Calculated properties

With r2SCAN, we obtain for monoclinic Cu2BS3 in Cc (temperature: 600 K) (remark: metallic, and in good metals electrons carry most of the heat; the lattice part leaves out scattering by electrons, so may be too high) a lattice thermal conductivity along the a axis within a single 100 nm grain of 2.6 W/m·K, a lattice contribution to the thermal conductivity along b within one grain of size 100 nm of 2.4 W/m·K and a c-axis lattice thermal conductivity of a single 100 nm grain of 2.8 W/m·K. With r2SCAN+rVV10, we obtain for monoclinic ZrTeSeS in P2_1/m (temperature: 300 K) a lattice thermal conductivity along the a axis within a single 100 nm grain of 3.3 W/m·K, a lattice contribution to the thermal conductivity along b within one grain of size 100 nm of 4.6 W/m·K and a c-axis lattice thermal conductivity of a single 100 nm grain of 0.73 W/m·K. Calculations on orthorhombic Li2Na2B2O5 in Cmcm (temperature: 300 K) with r2SCAN yield a lattice contribution to the thermal conductivity along b within one grain of size 100 nm of 1.9 W/m·K and a c-axis lattice thermal conductivity of a single 100 nm grain of 2.0 W/m·K. With r2SCAN, we obtain for rhombohedral Ga4CdAs4S in R3m (temperature: 300 K) a lattice thermal conductivity along the a axis within a single 100 nm grain of 9.9 W/m·K, a lattice contribution to the thermal conductivity along b within one grain of size 100 nm of 9.9 W/m·K and a c-axis lattice thermal conductivity of a single 100 nm grain of 2.9 W/m·K. Calculations on CaMn(CO3)2 in R-3 (at 600 K) with r2SCAN+U yield a lattice thermal conductivity along the a axis within a single 100 nm grain of 2.3 W/m·K, a lattice contribution to the thermal conductivity along b within one grain of size 100 nm of 2.3 W/m·K and a c-axis lattice thermal conductivity of a single 100 nm grain of 1.9 W/m·K. With r2SCAN+U, we obtain for monoclinic MnSnP2O8 in P2_1/m (temperature: 600 K) a lattice thermal conductivity along the a axis within a single 100 nm grain of 2.1 W/m·K, a lattice contribution to the thermal conductivity along b within one grain of size 100 nm of 2.4 W/m·K and a c-axis lattice thermal conductivity of a single 100 nm grain of 1.9 W/m·K. Calculations on orthorhombic Sc3O2F5 in Pnma (temperature: 300 K) with r2SCAN yield a lattice thermal conductivity along the a axis within a single 100 nm grain of 5.2 W/m·K, a lattice contribution to the thermal conductivity along b within one grain of size 100 nm of 2.7 W/m·K and a c-axis lattice thermal conductivity of a single 100 nm grain of 3.6 W/m·K. Calculations on monoclinic Sn3Ba2O8 in C2/m (temperature: 300 K) with r2SCAN yield a lattice thermal conductivity along the a axis within a single 100 nm grain of 3.1 W/m·K, a lattice contribution to the thermal conductivity along b within one grain of size 100 nm of 4.0 W/m·K and a c-axis lattice thermal conductivity of a single 100 nm grain of 4.7 W/m·K.